Calculated properties

Crystal, Space group, Method, Size of the largest magnetic moment inside any cobalt atomic sphere [Bohr magnetons], lab value
Na2CoGeO4, Pc, HSE, 2.51, "Na2CoGeO4 (phase not stated): ordered moment 3 μB (for Co, 1.2 K)"